Calculated properties

According to r²SCAN, BeAgAuGeO4 in I-4, No. 82 has a maximum phonon frequency at Γ (simulation cell) of 806.9 cm^-1. At the r²SCAN level, BaPbS2 in R-3m shows a maximum phonon frequency at Γ (simulation cell) of 234.7 cm^-1. At the r²SCAN level, potassium scandium telluride (KScTe2) in R-3m, No. 166 shows a maximum phonon frequency at Γ (simulation cell) of 239.0 cm^-1. At the SevenNet-l3i5 (machine-learned potential) level, barium ruthenium cadmium oxide (Ba2RuCdO6) in C2/m, No. 12 shows a maximum phonon frequency at Γ (simulation cell) of 676.1 cm^-1.